First-principles data

According to r²SCAN, trigonal Ta4V6PbSi in P-3m1, trigonal has a volume of the unit cell of 186.4 Å³ and a number of atoms in the cell of 12.